Computed values

## SiB6 (space group Pm-3m)
BLYP results
conventional cell volume: 72.24 Å³
number of formula units Z: 1

## Ni4Cu3Al9 (space group Pm-3m)
DFT-r2SCAN results
conventional cell volume: 200.8 Å³
number of atoms in the cell: 16
volume per atom: 12.55 Å³

## TaVGe (space group Imma)
DFT-HSE06 results
conventional cell volume (Z = 4): 179.0 Å³

## GaAl3S4Te2 (space group Cm, No. 8)
SOGGA results
conventional cell volume: 491.8 Å³
number of atoms in the cell: 20